monoclinic CaCu3HfTc3O12 in P21/m, No. 11 by r2SCAN+U => unit cell volume (40 atoms) 432.0 Å³
α-Mg3Bi2 by revPBE => unit cell volume (Z = 1) 146.6 Å³, volume per atom 29.32 Å³
triclinic C11H15AgCl2N2O2 in P1, No. 1 by rVV10 (remark: doubtful: the cell isn't fully relaxed) => unit cell volume (Z = 1) 326.9 Å³
cubic BaCd in Pm-3m, No. 221 by r2SCAN meta-GGA => unit cell volume (2 atoms) 76.14 Å³
rhombohedral LiCo3Fe3Si4 in R3m, No. 160 by DFT (PBE) => unit cell volume (hexagonal axes, 33 atoms) 382.9 Å³
monoclinic Ba5Sb2P in C2/c, No. 15 by r2SCAN+rVV10 => unit cell volume (32 atoms) 1358 Å³, volume per atom 42.44 Å³
trigonal CsLaSnI6 in P312, No. 149 by r2SCAN+rVV10 => unit cell volume (9 atoms) 458.5 Å³
rhombohedral LaAgIn2 in R3m, No. 160 by r2SCAN meta-GGA => unit cell volume (hexagonal axes, Z = 3) 301.6 Å³, volume per atom 25.14 Å³
rhombohedral LaFClI in R3m, No. 160 by rVV10 => unit cell volume (hexagonal axes) 332.9 Å³, number of formula units Z 3
tetragonal SnPbSi14 in P-42m, No. 111 by PET-OMat-S (machine-learned potential) => unit cell volume 356.3 Å³, number of atoms in the cell 16
trigonal MoSeTe in P3m1, No. 156 by PBE+D3(BJ) => unit cell volume 262.5 Å³, number of formula units Z 4, volume per atom 21.87 Å³
monoclinic SnGe6Pb in Pm, No. 6 by DFT (PBE) => unit cell volume 221.5 Å³, number of formula units Z 1
Mo3Cu in Pm-3n by AM05 => unit cell volume 114.5 Å³, number of formula units Z 2
monoclinic Y4As2SbBi in P2/m, No. 10 by r2SCAN meta-GGA => unit cell volume (Z = 1) 220.5 Å³, volume per atom 27.56 Å³
tetragonal TlReS4 in I41/amd, No. 141 by SCAN => unit cell volume (Z = 4) 714.7 Å³
Sc17B36Sb in R-3m by r2SCAN meta-GGA => unit cell volume (hexagonal axes) 1639 Å³, number of atoms in the cell 162
quartz (SiO2) in P3121, No. 152 by DFT (PBEsol) => unit cell volume 116.1 Å³, number of atoms in the cell 9
tetragonal Y2Ge2O7 by DFT (PBEsol) => unit cell volume (44 atoms) 571.9 Å³
orthorhombic MoPdPt in Cmmm, No. 65 by r2SCAN+SOC => unit cell volume (Z = 4) 180.7 Å³
Rb2HfSe3 in R-3 by r2SCAN+rVV10 => unit cell volume (hexagonal axes, 36 atoms) 1087 Å³
monoclinic In2Al2N3P in Cm, No. 8 by DFT (PBEsol) => unit cell volume 240.5 Å³, number of atoms in the cell 16, volume per atom 15.03 Å³
rhombohedral ScInGaCrO6 in R3, No. 146 by PET-OMat-S (machine-learned potential) => unit cell volume (hexagonal axes, Z = 3) 341.2 Å³, volume per atom 11.37 Å³
BaPtAs in P213 by PET-OMAD-S (machine-learned potential) => unit cell volume 302.7 Å³, number of formula units Z 4, volume per atom 25.23 Å³
rhombohedral Nb2Be3Si in R-3m, No. 166 by r2SCAN meta-GGA => unit cell volume (hexagonal axes) 216.7 Å³, number of formula units Z 3
rhombohedral YNbN2 in R-3m, No. 166 by BLYP => unit cell volume (hexagonal axes, Z = 3) 153.6 Å³
hexagonal WVS4 in P-6m2, No. 187 by PBE+D3(BJ) => unit cell volume 101.6 Å³, number of formula units Z 1
rhombohedral SiC in R-3m, No. 166 by DFT (PBEsol) => unit cell volume (hexagonal axes, Z = 6) 131.6 Å³
trigonal LiCa4La6V6O26 in P-3, No. 147 by r2SCAN meta-GGA => unit cell volume (Z = 1) 611.9 Å³
monoclinic SrMnInBr5 in C2/c, No. 15 by r2SCAN+U+rVV10 => unit cell volume (Z = 4) 1146 Å³
TiMn2AlC2 in P63/mmc by r2SCAN meta-GGA => unit cell volume (12 atoms) 131.3 Å³
triclinic Ti16Sn3VO40 in P1, No. 1 by r2SCAN meta-GGA => unit cell volume (Z = 1) 641.4 Å³
hexagonal LiSr(CO3)F in P-6, No. 174 by r2SCAN meta-GGA => unit cell volume (Z = 1) 82.04 Å³